Simulation summary

## LiAlC<sub>2</sub>O<sub>6</sub> (R-3)
r2SCAN-L results
unit cell volume (hexagonal axes, 30 atoms): 258.7 Å³

## MgZnO2 (R3m)
rigid-ion Morse (force field) results
unit cell volume (hexagonal axes): 285.1 Å³
number of atoms in the cell: 24

## K<sub>2</sub>SF<sub>2</sub>Cl<sub>4</sub> (I4/mmm)
PBEsol results
unit cell volume (18 atoms): 408.4 Å³

## LaAgInGa<sub>2</sub> (Imm2)
r2SCAN results
unit cell volume: 222.3 Å³
number of formula units Z: 2
volume per atom: 22.23 Å³

## ZrReSi (P-62m)
r2SCAN results
unit cell volume: 144.1 Å³
number of formula units Z: 3

## KNa<sub>2</sub>YBr<sub>5</sub>Cl (P1)
r2SCAN results
unit cell volume (10 atoms): 321.6 Å³
volume per atom: 32.16 Å³

## Cu<sub>2</sub>AgTaS<sub>2</sub>Te<sub>2</sub> (P2)
LDA results
unit cell volume: 187.2 Å³
number of atoms in the cell: 8

## Ti4Ni5Ag3Al4 (P-43m)
PBEsol results
unit cell volume: 220.8 Å³
number of atoms in the cell: 16

## beta-LiAl
SCAN results
unit cell volume: 254.6 Å³
number of atoms in the cell: 16
volume per atom: 15.91 Å³

## Hf<sub>4</sub>CoC<sub>2</sub> (Cmcm)
r2SCAN results
unit cell volume (28 atoms): 420.6 Å³

## AlVBO5 (P21/c)
r2SCAN+U results
unit cell volume: 337.6 Å³
number of atoms in the cell: 32

## Sr2CrSbO6 (P21/c)
r2SCAN+U results
unit cell volume: 245.0 Å³
number of atoms in the cell: 20
volume per atom: 12.25 Å³

## CsCaInBr<sub>6</sub> (P312)
HSE06 results
unit cell volume: 376.0 Å³
number of formula units Z: 1

## Mg<sub>2</sub>CdZn<sub>2</sub>O<sub>5</sub> (R-3m)
r2SCAN results
unit cell volume (hexagonal axes, 30 atoms): 306.6 Å³

## Cs2Rb2OIBr (#107)
SevenNet-0 (machine-learned potential) results
unit cell volume (Z = 2): 593.9 Å³

## Ag<sub>2</sub>SbAsSe<sub>2</sub> (Pmn2<sub>1</sub>)
PET-OMAD-S (machine-learned potential) results
unit cell volume: 319.9 Å³
number of atoms in the cell: 12

## MgSnTe<sub>2</sub> (P6<sub>3</sub>mc)
r2SCAN+rVV10 results
unit cell volume (Z = 2): 234.3 Å³
volume per atom: 29.29 Å³

## anatase HfO2 (I41/amd)
PBEsol results
unit cell volume: 165.0 Å³
number of formula units Z: 4

## monoclinic ZrO<sub>2</sub> (P2<sub>1</sub>/c)
r2SCAN+U results
unit cell volume (Z = 4): 141.7 Å³

## Ca4ZnCdSi2 (P4/mmm)
r2SCAN results
unit cell volume (8 atoms): 193.9 Å³

## PdAuO<sub>2</sub> (R-3m)
SevenNet-0 (machine-learned potential) results
unit cell volume (hexagonal axes, 12 atoms): 179.5 Å³
volume per atom: 14.96 Å³

## MgCdTe2 (P-4m2)
PBEsol results
unit cell volume: 135.2 Å³
number of formula units Z: 1
volume per atom: 33.79 Å³

## 3R-MoSSe (R3m)
LDA results
unit cell volume (hexagonal axes): 162.2 Å³
number of atoms in the cell: 9

## WMoS<sub>4</sub> (P-6m2)
r2SCAN+D3(BJ)-ATM results
unit cell volume: 109.0 Å³
number of formula units Z: 1